First-principles data

With r²SCAN, we obtain for Mg2CoH5 in I4mm an E(VB) − E(VB−1) of 2.36 eV.

Calculations on Sr₄Al₆O₁₂Se in I-43m with r²SCAN yield a principal EFG component V_zz at the Sr site of 2.62 ×10²¹ V/m², an electric field gradient asymmetry η at the strontium nucleus of 0.00, an abs(C_Q) for Sr of 19.3 MHz, a highest ν_NQR(Sr) of 3.22 MHz, a principal EFG component V_zz at the Al site of 1.21 ×10²¹ V/m² and an electric field gradient asymmetry η at the aluminum nucleus of 0.00.

With r²SCAN, we obtain for W4B3 in C2/m a 11 component of the elastic stiffness tensor in Voigt notation of 537 GPa, a 12 component of the elastic stiffness tensor in Voigt notation of 207 GPa, a 13 component of the elastic stiffness tensor in Voigt notation of 297 GPa, a 22 component of the elastic stiffness tensor in Voigt notation of 524 GPa, a 23 component of the elastic stiffness tensor in Voigt notation of 236 GPa and a 33 component of the elastic stiffness tensor in Voigt notation of 448 GPa.

Calculations on a (010) slab of Ga₂GeO₄ in Ama2 (outermost layer 2 Ga, subsurface 3 O, from the bulk band edges) with HSE06 yield a CBM depth below vacuum of 2.19 eV.